HSE06+D3(BJ) gives HfZr2Se3Te3 (P3m1) a cell volume V of 231.7 Å³, a number of formula units Z of 1 and a volume per atom of 25.75 Å³.
GFN1-xTB (tight binding) predicts that AlGa4P2As3 (Cm) has a cell volume (20 atoms) of 459.4 Å³.
DFT-PBEsol predicts that NiIr3 (Pm-3m) has a unit-cell volume of 53.42 Å³, a number of atoms in the cell of 4 and a volume per atom of 13.36 Å³.
DFT-PBEsol predicts that Ag4SnSb (P4/mmm) has a unit-cell volume of 117.0 Å³ and a number of atoms in the cell of 6.
DFT (r2SCAN) predicts that Ca2Al2O5 (Ima2) has a unit cell volume of 406.1 Å³ and a number of formula units Z of 4.
DFT (r2SCAN) predicts that AlZn2SbSO5 (P1) has a unit-cell volume (10 atoms) of 118.6 Å³.
hybrid DFT (HSE06) gives Ag2CdZrSe2Te2 (Fmm2) a unit cell volume of 996.4 Å³ and a number of formula units Z of 4.
PET-OMat-S (machine-learned potential) predicts that BaSrTi2O6 (Amm2) has a unit-cell volume (20 atoms) of 258.6 Å³.
TM predicts that R-Nb2O5 (C2/m) has a unit-cell volume of 197.6 Å³ and a number of formula units Z of 2.
EAM (force field) gives MoCuAl (Imma) a unit cell volume of 178.4 Å³, a number of formula units Z of 4 and a volume per atom of 14.87 Å³.
hybrid DFT (HSE06) gives HfTi2Ga4 (Immm) a volume of the unit cell of 230.2 Å³, a number of formula units Z of 2 and a volume per atom of 16.45 Å³.
r2SCAN+rVV10 gives RhTaMoO7 (P2_1/c) a cell volume V (40 atoms) of 450.0 Å³.
DFT-PBE predicts that LiY3Pd2Cd2 (R-3m) has a conventional cell volume (hexagonal axes, Z = 3) of 577.5 Å³.
DFT-PBEsol gives DyIr2Ga3 (P6/mmm) a volume of the unit cell of 100.8 Å³ and a number of atoms in the cell of 6.
DFT-PBEsol gives cubic Gd2O3 a cell volume of 1232 Å³, a number of formula units Z of 16 and a volume per atom of 15.40 Å³.
PBE+D3(BJ) gives wurtzite CdS a unit cell volume (Z = 2) of 99.83 Å³.
DFT (r2SCAN) gives KCuTiTe3 (C222_1) a cell volume V (24 atoms) of 793.9 Å³ and a volume per atom of 33.08 Å³.
DFT-PBE predicts that MgHg2O3 (Cmc21) has a unit cell volume of 387.9 Å³ and a number of atoms in the cell of 24.
PET-OMat-S (machine-learned potential) gives HgIrLi2 (I4/mmm) a unit cell volume of 120.3 Å³ and a number of formula units Z of 2.
WC predicts that B4 MgSe has a unit-cell volume of 107.0 Å³ and a number of atoms in the cell of 4.
DFT (r2SCAN) predicts that LiOsO3 (R-3) has a volume of the unit cell (hexagonal axes) of 324.3 Å³ and a number of formula units Z of 6.
DFT (r2SCAN) gives TiNbCN (I4_1md) a unit cell volume (16 atoms) of 167.1 Å³.
BEEF-vdW predicts that CsKHf2Te4 (Pm) has a unit cell volume of 270.3 Å³ and a number of formula units Z of 1.
DFT-PBE predicts that BeAu4Se6 (R-3m) has a unit-cell volume (hexagonal axes) of 886.4 Å³ and a number of atoms in the cell of 33.
r2SCAN+rVV10 predicts that 2H-BaMnO3 (P6_3/mmc) has a unit cell volume (Z = 2) of 133.5 Å³.
EAM (force field) predicts that AgCuAl2 (P-6m2) (remark: doubtful: it relaxed to a cell whose proportions differ from the given one's by over 8%) has a unit-cell volume (Z = 1) of 62.44 Å³ and a volume per atom of 15.61 Å³.
r2SCAN+U predicts that Ac2NiMnO6 (Fm-3m) has a cell volume (Z = 4) of 484.4 Å³.
DFT (r2SCAN) gives CsKSb (R-3m) a unit-cell volume (hexagonal axes, Z = 6) of 835.4 Å³.
r2SCAN+rVV10 gives Li2PdAl (F-43m) a volume of the conventional unit cell of 221.8 Å³ and a number of atoms in the cell of 16.
DFT (r2SCAN) gives W2RhCuAl8 (P312) a unit cell volume (Z = 1) of 175.9 Å³.
OFR2 gives TaNbCo2Ag4 (P-4m2) a unit-cell volume of 119.6 Å³, a number of atoms in the cell of 8 and a volume per atom of 14.95 Å³.
r2SCAN+D3(BJ) predicts that PS (P-3m1) has a cell volume V of 220.6 Å³ and a number of formula units Z of 6.